Computed values

At the r²SCAN+rVV10 level, C10H10BrF6N2P [P2_1/c, #14] shows an effective mass of electrons at an angle of 20° to the crystallographic a axis of 1.4 mₑ, an electron effective mass at 14° from [101] of 2.4 mₑ and an electron effective mass along b of 2.6 mₑ.
At the r2SCAN level, SnZnMg6 [P4/mmm, #123] shows a rigidity modulus of 24.1 GPa, a modulus of elasticity in tension of 61.8 GPa, a transverse contraction ratio of 0.28, a mass density of 3.26 g/cc, a bulk modulus of 46.7 GPa and a universal anisotropy of 0.04.
According to r2SCAN, CrCu16Sr7O24 [Cm, #8] has a bulk modulus K of 103 GPa.
According to r²SCAN+rVV10, the (21-31) surface plane of Ni3Mg2Si Laves phase (no spin) has a surface energy σ of 2.18 J m-2.
According to r²SCAN+U, CrH2P3O10 [P21/c] has a N_V (300 K) of 6.3e+20 cm⁻³, an energy separation to the next valence band of the same spin of 0.00 eV and an E_VBM − E_VBM(opposite spin) of 1.06 eV.
At the r2SCAN level, Pa3MnBa4O12 [Im-3m, #229] shows a DOS at E_F with SOC of 0.65 per eV per atom.
According to N12, NiRu4Si5 [C2/m, #12] has an atomic volume of 12.3 Å^3/atom.
According to r2SCAN, Al8Rh2Si [C2/m, #12] has an electronic DOS at the Fermi energy of 0.22 per eV per atom.
According to r²SCAN+rVV10, C4H5EuN2O7S [P2_1/c, #14] has a magnetic moment per atom of 0.30 μB/atom.
According to r²SCAN+rVV10, GaY3S [P2_1/m, #11] has an average Bader volume per Y atom of 20.4 Å^3, an average Bader volume per Ga atom of 38.4 Å^3 and an average Bader volume per S atom of 27.8 Å^3.
According to HLE16, ZnBeTeSe [Cc, #9] (remark: doubtful) has a m_e* of 0.22 mₑ.
According to r²SCAN+U+rVV10, VRb2Br6 [Immm, #71] has a vanadium site moment of 1.08 Bohr magnetons.